First-principles data

Compound  Symmetry  System  Method  Remark  Result
monoclinic radium ruthenium fluoride (Ra2RuF8)  C2/m, monoclinic  99Ru Mössbauer spectrum  DFT-r2SCAN  -  chemical isomer shift of Ru relative to ruthenium metal -0.34 mm/s; signed quadrupole coupling constant (QCC) of Ru 1.30 mm/s; EFG Vzz (Ru) 16.8 ×10²¹ V/m²; asymmetry parameter η of the Ru EFG tensor 0.03
tetragonal VMnPd2 intermetallic  P4/mmm, tetragonal  -  DFT-r2SCAN  -  absorptive part ε2 of the interband dielectric function averaged from 800 to 2500 nm 25
orthorhombic Cs2Al2As2O7  Imm2, orthorhombic  -  DFT-r2SCAN  -  4p orbital population per As atom (occupied states) 1.8; VBM-referenced center of mass of the occupied As 4p partial DOS -3.80 eV; 2p orbital population per O atom (occupied states) 5.1; VBM-referenced center of mass of the occupied O 2p partial DOS -2.87 eV
Ba2YB18  P4/mmm  -  DFT-r2SCAN  -  ρ × λ (worst axis) 102 ×10⁻¹⁶ Ω m²
monoclinic Sr4BiSbBr2  P2_1/m, monoclinic  -  DFT-r2SCAN  -  ΔEf -1.70 eV/atom
orthorhombic TaPt intermetallic  Pmma, orthorhombic  ε_[001] = +2%, uniaxial  EAM (force field)  doubtful: it relaxed to a cell whose proportions differ from the given one's by over 8%  softest optical mode frequency at q = 0 (negative if unstable) -66.27 1/cm
monoclinic lanthanum copper magnesium selenide (LaCuMgSe3)  P2_1/m, monoclinic  -  DFT-r2SCAN  -  r²SCAN bandgap excluding SOC 1.00 eV
Ba2P7Cl  P21/m  -  r²SCAN+rVV10  -  energy above hull (E_hull) 0.0 meV atom⁻¹; E_coh 4.06 eV/atom; ρ 3.47 g/cc